Computed values

compound; symmetry; functional; ⟨d⟩ from the Al site to its 4 NNs [angstrom]
Al3GaPAs3; Cm; DFT-PBEsol; 2.435